## Ag(001) on MgAl2O4(001) (spinel structure)
r2SCAN+rVV10 results
metal–substrate distance: 2.54 Å

## NbNiB$_3$ (Cmcm)
r²SCAN results
electric field gradient V$_{zz}$ at Nb: 4.06 ×10²¹ V/m²
η$_Q$(Nb): 0.78
magnitude of the Nb quadrupole coupling constant: 31.4 MHz
highest nuclear quadrupole resonance frequency of niobium: 4.97 MHz
electric field gradient V$_{zz}$ at Ni: -4.19 ×10²¹ V/m²
η$_Q$(Ni): 0.63

## BaSr$_3$Ti$_4$O$_{12}$ (P4/mmm), hole carriers
HSE06 with spin–orbit coupling results
S (300 K, doping 1e+18 cm⁻³): 709 μV/K
S (300 K, doping 1e+19 cm⁻³): 511 μV/K
S (300 K, doping 1e+20 cm⁻³): 317 μV/K
S (300 K, doping 1e+21 cm⁻³): 140 μV/K

## C$_3$H$_9$ISn (P2$_1$/m), at 3 GPa
PET-OMAD-S+D3(BJ) (machine-learned potential) results
remark: without LO-TO splitting
highest phonon wavenumber at q = 0 (without LO–TO splitting): 3115 cm-1

## GeSi11C2 (R3m), -2.4% uniaxial strain along [0001]
SevenNet-0 (machine-learned potential) results
atomic volume: 17.1 A^3/atom

## La2SiO5 (P21/c), interstitial La
r2SCAN with HSE06 band edges results
transition level (2-/0) above E$_v$: 5.41 eV
transition level (2-/0) below E$_c$: 0.83 eV

## KLiYF5 (P21/c), (100) surface, ending in KF over F, from the bulk band edges
HSE06 results
surface electron affinity: -0.23 eV

## Sc$_5$Sb$_3$S (P6$_3$/mcm)
r²SCAN results
maximum phonon wavenumber: 378 cm-1
⟨ω$_{ph}$⟩: 172 cm-1
Debye temperature θ$_D$ from the average phonon frequency: 330 K
width of the widest forbidden frequency range between phonon bands: 0 cm-1
zero-point energy correction: 32.0 meV/atom
heat capacity per unit mass at constant volume and 298 K: 0.338 J g⁻¹ K⁻¹

## Rb2Yb2SbP (P4mm)
r2SCAN+rVV10 results
energy above the convex hull: 103 meV/atom
cohesive energy of the solid: 3.01 eV atom⁻¹
D$_{calc}$: 5.23 g cm⁻³
energy of formation including the spin-orbit interaction: -0.907 eV atom⁻¹

## SrMnN$_2$ (P2$_1$/c), 600 K
r²SCAN results
κ$_L$,a: 1.5 W m-1 K-1
lattice thermal conductivity along the b axis: 1.4 W m-1 K-1
phonon thermal conductivity parallel to c: 1.4 W m-1 K-1

## TiGeNbO$_x$ glass (Ti:Ge:Nb = 61:22:17)
r2SCAN+rVV10 results
remark: a learned potential made the glass
amorphous limit of thermal conductivity (Cahill–Pohl) at 300 K: 1.0 W m-1 K-1
Cahill minimum lattice thermal conductivity κ$_{min}$ at high temperature: 1.2 W m-1 K-1
v$_L$: 5.40 km/s
transverse sound velocity: 2.89 km/s

## Mn2Be3B2 (Cmmm)
PBEsol+DMFT at 600 K with a fixed double counting results
relative DMFT spectral weight of the magnetic ions at the poorer gap edge (taken as 0 for no gap or a gap set by a wide band): 0.00 %

## Fr$_2$PuO$_2$Br$_4$ (P2$_1$/c)
r2SCAN+U results
net magnetization: 0.22 μ_B/atom

## ZrTi$_2$N (C2/m), double counting: fixed, bands: r2scan, kelvin: 600
r2SCAN+DMFT at 600 K with a fixed double counting results
relative DMFT spectral weight of the magnetic ions at the poorer gap edge (taken as 0 for no gap or a gap set by a wide band): 0.00 %

## Cd$_3$SeS$_2$ (Fdd2), Se$_{\mathrm{Cd}}$ defect, site 16b, x/a = 0.01, y/b = 0.08, z/c = 0.5
r2SCAN+rVV10 with HSE06 band edges results
zero-phonon line for electron capture in charge state +1: 1.25 eV
reorganisation energy λ for electron capture by a centre of charge +1: 0.57 eV
average phonon energy ⟨ħω⟩ for electron trapping at a defect of charge +1: 22 meV
HR factor S, lower limit (e⁻ capture, charge state +1): 25.9
classical CC-diagram barrier to nonradiative electron trapping by a defect of charge +1: 0.21 eV
peak emission energy E$_{em}$ for electron capture at charge +1 (if radiative): 0.69 eV

## Ba$_8$RhAu$_3$ (C222)
r²SCAN results
worst-axis ρ$_{0λ}$: 68.6 ×10⁻¹⁶ Ω m²

## BaCu$_2$GeTe$_4$ (Ama2)
r2SCAN+rVV10 results
atomic volume: 30.0 A^3/atom

## ZrSiTe$_4$ (Cmc2$_1$), 300 K
r2SCAN+rVV10 results
median speed of heat-carrying phonons along the lowest-κ direction: 1.2 km/s
median relaxation time of heat-carrying phonons along the lowest-κ direction: 82 ps

## rutile magnesium difluoride, (001) in-plane biaxial strain of -3%, no out-of-plane cell relaxation
r²SCAN results
strain-induced change in total energy: 18.00 meV/atom
average in-plane stress (tensile positive): -8.757 GPa

## cubic diamond (carbon), +1.2% axial strain in the [111] direction
LDA results
min. optical phonon freq. at Γ (imag. as negative): 1284 cm-1
orientationally averaged electronic relative permittivity ε$_r$,∞: 5.783
polarization-averaged long-wavelength refractive index: 2.405
birefringence (n$_e$ − n$_o$): 0.029
lab value: unstrained C (diamond, Fd-3m): electronic permittivity 5.7, refractive index 2.419 (298 K); unstrained C (graphite, P63/mmc): size of the birefringence 0.5 (single crystal)

## KYbO2 (R-3m)
HSE06 results
remark: 4f levels left out
calculated E$_{gap}$: 5.67 eV

## Hf$_2$ZrIr (Cmcm)
r²SCAN results
width of the hyperbolic frequency range: 0.00 eV
average interband ε₂ between 800 and 2500 nm: 41

## ethanenitrile (Cmc2$_1$), at 3 GPa
rVV10 results
m$_e$*: 1.01 m0

## TlSrTiCl$_6$ (Cc)
r2SCAN+U+rVV10 results
atomic volume: 25.7 A^3/atom